Task: estimate the PET-OMAD-S (machine-learned potential) result for InNb<sub>2</sub>Ti<sub>2</sub> (space group C2/m, monoclinic).
Answer: cell volume V 178.6 Å³ and number of formula units Z 2

Q: What does r²SCAN+rVV10 give for IrPt<sub>2</sub>RbSe<sub>6</sub> (space group P-31m, trigonal)?
A: The cell volume V is 286.5 Å³ and the number of atoms in the cell is 10.